Computed values

PBEsol gives antiperovskite Ti3AlC a volume of the conventional unit cell (5 atoms) of 70.95 Å³.
MS2 gives cubic PtCd2 [Fm-3m] a volume of the conventional unit cell of 255.6 Å³, a number of formula units Z of 4 and a volume per atom of 21.30 Å³.
r2SCAN predicts that tetragonal Sr10Mg5W3Mo2O30 [I4/m] has a unit cell volume of 1234 Å³ and a number of formula units Z of 2.
PET-OMat-S (machine-learned potential) gives rhombohedral VW2N3 [R32] a unit cell volume (hexagonal axes, Z = 6) of 353.5 Å³.